{"formula": "MnSnNi6", "sg": "P4/mmm", "case": "1 + 1 superlattice", "xc": "r2SCAN+rVV10", "computed band gap [eV]": 0.00}
{"formula": "RhBa4I3", "sg": "P2/c", "xc": "r2SCAN+rVV10", "energy above hull [meV/atom]": 0.0, "cohesive energy [eV/atom]": 3.68, "density [g/cm³]": 5.11, "formation energy with spin-orbit coupling [eV/atom]": -1.282}
{"formula": "P63/mmc SrCuAs(0001) on R-3m Sb2Te2Se(0001)", "xc": "r2SCAN+rVV10", "work of separation [J/m²]": 0.85, "shortest distance across [Å]": 3.38, "interface dipole [eV]": -1.85}
{"formula": "NbK3S4 (001)", "sg": "Pnma", "case": "top layer S, then 2 K, from the bulk band edges", "xc": "hybrid DFT (HSE06)", "surface electron affinity [eV]": 1.82}
{"formula": "Sr4P2O", "sg": "Cmce", "xc": "r2SCAN+rVV10", "mean on site force constant (Sr) [N/m]": 86, "mean on site force constant (P) [N/m]": 70, "mean on site force constant (O) [N/m]": 118}
{"formula": "Mn5NiO12", "sg": "C2/m", "xc": "hybrid DFT (HSE06)", "sizes of the largest moments within atomic spheres (Mn) [μB]": 2.69}
{"formula": "RbCaMnCl5", "sg": "C2/c", "xc": "r2SCAN+U+rVV10", "effective density of valence states at 300 K [per cm³]": 4.9e+19, "distance to the next valence band of its spin [eV]": 0.07, "distance to the valence top of the other spin [eV]": 0.73}
{"formula": "NaCs2SbBr6", "sg": "Fm-3m", "xc": "r2SCAN+rVV10", "mean electron effective mass [m_e]": 0.46}
{"formula": "ZnNaHP2O7", "sg": "P-1", "xc": "DFT (r2SCAN)", "remark": "without LO-TO splitting", "highest zone-center phonon frequency [cm-1]": 2194}
{"formula": "C15 Rh2Lu", "xc": "DFT (r2SCAN)", "phonon-limited resistivity at 300 K [μΩ cm]": 26.0}
{"formula": "Ca3Rb4H10", "sg": "I4/mmm", "xc": "DFT (r2SCAN)", "remark": "without LO-TO splitting", "highest zone-center phonon frequency [cm-1]": 1235}
{"formula": "Mn11ScB", "sg": "P1", "xc": "DFT (r2SCAN)", "electrons per atom (filled shells, Sc 3d)": 1.9, "band centre from the Fermi level (filled shells, Sc 3d) [eV]": -1.86, "electrons per atom (filled shells, Mn 3d)": 5.6, "band centre from the Fermi level (filled shells, Mn 3d) [eV]": -3.20, "electrons per atom (filled shells, B 2p)": 3.1, "band centre from the Fermi level (filled shells, B 2p) [eV]": -3.41}